DFT results

Q: What does r2SCAN+U give for LiCr2TiO6 in P1?
A: The convex hull distance ΔE_hull is 68 meV/atom and the mass per unit volume is 4.39 g/cm3.